Calculated properties

formula & symmetry & functional & result \\
\hline
L12 AuAg3 & Pm-3m & DFT-PBEsol & volume of the unit cell (4 atoms) 66.75 Å³ \\
trigonal Ge$_{7}$PbSn$_{4}$ & P3m1, No. 156 & SOGGA & cell volume (12 atoms) 331.6 Å³ \\
rhombohedral CN$_{4}$Nb$_{2}$Ti$_{3}$ & R$\bar{3}$m, No. 166 & DFT (r2SCAN) & volume of the conventional unit cell (hexagonal axes) 303.6 Å³; number of atoms in the cell 30 \\
orthorhombic Ca$_{2}$O$_{4}$Sn & Pbam, No. 55 & r2SCAN+rVV10 & unit cell volume (14 atoms) 180.5 Å³ \\
orthorhombic Rb$_{2}$CuAsSe$_{4}$ & Fddd & r2SCAN+rVV10 & volume of the conventional unit cell (64 atoms) 1878 Å³; volume per atom 29.35 Å³ \\
NbIrCo2 & P4/mmm & DFT (r2SCAN) & unit-cell volume 51.37 Å³; number of formula units Z 1 \\
Th4Si3GeSe4 & C2/m & DFT (r2SCAN) & unit cell volume 571.7 Å³; number of formula units Z 2 \\
Na2TaNbO6 & R3 & vdW-DF-C09 & unit cell volume (hexagonal axes) 356.9 Å³; number of atoms in the cell 30 \\